DFT results

When Y2MgCu (P4/mmm) is calculated with r2SCAN, the compression modulus is 53 GPa.

When CaCuP (calcium copper phosphide) (P63/mmc) is calculated with r2SCAN, the compression modulus is 81 GPa.